Simulation summary

Calculations on orthorhombic ordered MgP0.5As1.5 (space group Cmc21) with GAM (remark: doubtful) yield a mean electronic relative permittivity of 11.30 and a long-wavelength refractive index (mean over directions) of 3.361.
With PBEsol, we obtain for tetragonal Ca4AsSeSCl (space group I-4m2) (-0.5% uniaxial strain along [100]) (remark: doubtful) a mean electronic relative permittivity of 6.193 and a long-wavelength refractive index (mean over directions) of 2.489.
With PBEsol, we obtain for trigonal ordered Hf0.5Ti1.5SnC3 (space group P3m1) (remark: doubtful) a mean electronic relative permittivity of 14.84, a mean lattice thermal conductivity at 300 K of 40.80 W/(m K), a lattice thermal conductivity across the c axis at 300 K of 54.70 W/(m K), a lattice thermal conductivity along the c axis at 300 K of 12.98 W/(m K), a mean lattice thermal conductivity at 300 K with a single isotope of each element of 47.46 W/(m K) and a long-wavelength refractive index (mean over directions) of 3.853.
With PBEsol, we obtain for SbTeS (space group C2/m) (remark: doubtful) a mean electronic relative permittivity of 17.52 and a long-wavelength refractive index (mean over directions) of 4.186.
With PBEsol, we obtain for Au2GaBS4 (space group I-4) (remark: doubtful) a mean electronic relative permittivity of 11.06 and a long-wavelength refractive index (mean over directions) of 3.326.
With PBEsol, we obtain for ZnSe (space group P63mc) (remark: doubtful) a mean electronic relative permittivity of 7.411 and a long-wavelength refractive index (mean over directions) of 2.722. Experiment gives ZnSe (F-43m) an electronic permittivity of 5.7 and a refractive index of 2.62 (average index, visible).
With r2SCAN+D4, we obtain for orthorhombic CsRb3TeHI (space group Imm2) (+3% shear strain between [100] and [010]) a mean electronic relative permittivity of 3.188 and a long-wavelength refractive index (mean over directions) of 1.786.
With PBEsol, we obtain for trigonal Mg3Cd2HgS6 (space group P3m1) (remark: doubtful) a mean electronic relative permittivity of 5.593, a mean lattice thermal conductivity at 300 K of 4.843 W/(m K), a lattice thermal conductivity across the c axis at 300 K of 6.467 W/(m K), a lattice thermal conductivity along the c axis at 300 K of 1.596 W/(m K), a mean lattice thermal conductivity at 300 K with a single isotope of each element of 4.989 W/(m K) and a long-wavelength refractive index (mean over directions) of 2.365.
Calculations on InGa2P2As (space group I-4m2) with PBEsol (remark: doubtful) yield a mean electronic relative permittivity of 12.34, a mean lattice thermal conductivity at 300 K of 31.68 W/(m K), a lattice thermal conductivity across the c axis at 300 K of 34.27 W/(m K), a mean lattice thermal conductivity at 300 K with a single isotope of each element of 32.21 W/(m K) and a long-wavelength refractive index (mean over directions) of 3.513.
Calculations on orthorhombic Mg3Hf3Ir3In2Ga (space group Imm2) with PBEsol (remark: doubtful) yield a mean electronic relative permittivity of 19.58 and a long-wavelength refractive index (mean over directions) of 4.425.
With r2SCAN, we obtain for orthorhombic Li2MgBrCl3 (space group Amm2) a mean electronic relative permittivity of 2.859 and a long-wavelength refractive index (mean over directions) of 1.691.
With r2SCAN, we obtain for LiScSTe (space group P3m1) a mean electronic relative permittivity of 6.928 and a long-wavelength refractive index (mean over directions) of 2.632.